r2SCAN run on Al3 Cr1 Zr2 [P6_3/mmc] finished: real permittivity ε′ at 633 nm = -0.16, absorptive part ε2 of the complex permittivity for 633 nm light = 24